First-principles data

Q: What does r2SCAN+rVV10 give for a (100) slab of ordered Hg0.25Zn0.75Se [Pmn2_1, orthorhombic] (terminated by Se over 2 Zn, from the bulk band edges)?
A: The surface ionization energy is 5.77 eV.

Task: estimate the HSE06 hybrid DFT result for a (001) slab of KPrF4 [Pnma, orthorhombic] (terminated by K over F, from the bulk band edges) (remark: 4f levels left out).
Answer: surface ionization energy 8.22 eV

Q: What does r2SCAN meta-GGA give for a (0001) slab of PdGeF6 [R-3, rhombohedral] (terminated by a half layer of Pd over 3 F, from the bulk band edges)?
A: The surface ionization energy is 8.86 eV.

Task: estimate the HSE06 hybrid DFT result for a (100) slab of CuGaGeTe4 [I-4, tetragonal] (terminated by 2 Te over CuGaGe, from the bulk band edges).
Answer: surface ionization energy 4.77 eV

Task: estimate the r2SCAN meta-GGA result for a (11-20) slab of Li2PbF6 [P-31m, trigonal] (5.0 Å film).
Answer: surface ionization energy 9.18 eV

Q: What does HSE06 hybrid DFT give for the (10-10) surface of Y3CuGeS7 [P63] (ending in half a plane of Cu over 2 S, from the bulk band edges)?
A: The surface ionization energy is 6.16 eV.

Task: estimate the mTASK result for a 2D slab of Bi2S2Te [R3m, rhombohedral] (1 layer) (remark: doubtful).
Answer: surface ionization energy 6.46 eV

Q: What does HSE06 hybrid DFT give for a (11-20) slab of ordered Ga0.4Al0.6P0.2As0.8 [R3m, rhombohedral] (6.0 Å film)?
A: The surface ionization energy is 5.76 eV.

Q: What does HSE06 hybrid DFT give for a (110) slab of high-pressure clinoenstatite (MgSiO3) [C2/c, monoclinic] (terminated by O over Mg, from the bulk band edges)?
A: The surface ionization energy is 8.58 eV.

Task: estimate the r2SCAN meta-GGA result for a (101) slab of ordered Hf0.5Ti0.5O2 [I4_1/a, tetragonal] (terminated by O over Hf, from the bulk band edges).
Answer: surface ionization energy 6.36 eV

Q: What does HSE06 hybrid DFT give for a (100) slab of In3(PO4)2 [I-43d, cubic] (terminated by 0.5 In (out of 3 In) over a half layer of O, P, 2 O, 2.5 In (out of 3 In) and 2 O, from the bulk band edges)?
A: The surface ionization energy is 7.06 eV.

Q: What does r2SCAN+U give for the (110) surface of SnVO4 [Cmmm] (ending in O over V, from the bulk band edges)?
A: The surface ionization energy is 6.86 eV.